DFT results

According to r²SCAN, In₃Au₄La (P4/mmm) has a volume of the conventional unit cell (Z = 1) of 189.2 Å³.